Formula  Space group  System  Method  Remark  E_form [eV atom⁻¹]
Ca2Cu7Ga3  P2/m  -  r²SCAN  -  -0.3
VCo4Ga3  P4/mmm  -  PET-OMat-S (machine-learned potential)  -  -0.2
BaP10  Cmc2_1  -  r²SCAN  -  -0.3
LiVRuSi  F-43m  -  HSE  -  -0.6
CrFe2Ni  I4/mmm  -  r²SCAN  -  0.0
Ti6AuGa5  Immm  -  r²SCAN  -  -0.5
Y2Ga3Ge4  C2/m  ISPIN = 1  r²SCAN  -  -0.5
RaGaAlO4  P321  -  r²SCAN  -  -2.8
Ca2Rh5Ge4  Fmmm  -  r²SCAN  -  -0.8
Y2Sc2O  P4/mmm  -  GGA-PBEsol  -  -1.2
Sr3V2H2O5  Immm  -  r²SCAN  -  -2.4
Rb2ZrBr8  C2/m  -  r²SCAN+rVV10  -  -1.4
NaAlSiSe4  I-4  -  r²SCAN  -  -0.9
BaSr2Zn  P4/mmm  -  LDA  doubtful: it includes the strain energy of another functional's geometry  0.0
Y3CrAl3Si2  P-62m  -  r²SCAN  -  -0.6
NbSi  Fm-3m  -  r²SCAN+rVV10  doubtful: it includes the strain energy of another functional's geometry  -0.2
V2W3N5  P-6m2  -  GGA-PBEsol  -  -0.8
Ag2GaAlO4  Pc  -  HSE  -  -1.6
Co7Pd  Fm-3m  -  r²SCAN  -  0.1
AgHg2AlSe4  I-42m  -  r²SCAN+rVV10  -  -0.5
CaAlO(BO3)  Ccc2  -  r²SCAN  -  -3.1
Li2CdSnTe4  I-42m  -  r²SCAN  -  -0.7
ScMg3  Fm-3m  -  r²SCAN  -  0.0
CuFeBr2I2  C2  -  r²SCAN+rVV10  doubtful: it includes the strain energy of another functional's geometry  -0.7
CoPtAl2  Pmc2_1  -  r²SCAN+rVV10  doubtful: the cell's symmetry or starting geometry may have kept it from a lower structure  -0.6
Ba3Ti2S6  I4/mmm  -  HSE  -  -2.0
La3AsS3  P2_1/m  -  SOGGA  -  -1.9
Au5Zn2Al2  C2/m  -  BLYP  doubtful: it includes the strain energy of another functional's geometry  -0.2
TiNbCN  R-3m  -  r²SCAN+SOC  -  -1.2
NaLiCdBr4  Imma  -  r²SCAN+rVV10  -  -1.4
CuPdF4  Pnc2  -  r²SCAN+U  -  -1.6
U4Re7Si6  Im-3m  -  r²SCAN  -  -0.5